Computed values

Ba2Zn2Sb2O in P6_3/mmc, hexagonal, hole carriers | HSE06 + spin-orbit coupling | Seebeck coefficient at 600 K and a carrier concentration of 1e+18 cm⁻³ 416 μV/K | Seebeck coefficient at 600 K and a carrier concentration of 1e+19 cm⁻³ 233 μV/K | Seebeck coefficient at 600 K and a carrier concentration of 1e+20 cm⁻³ 110 μV/K